Calculated properties

1. Ba₃Te₂O₉ [R3̄c, No. 167], absolute temperature 300 K: r2SCAN frequency at 50% cumulative lattice thermal conductivity for 100 nm grains 85 cm-1, frequency at 90% cumulative lattice thermal conductivity for 100 nm grains 357 cm-1